Simulation summary

Q: What does PET-MAD-S 1.6 (machine-learned potential) give for the Pt-Au-Cu compound PtAu4Cu5 (P4/mmm, tetragonal)?
A: The wavenumber of the lowest-lying optical phonon at the Brillouin zone centre (negative if imaginary) is 35.68 cm^-1.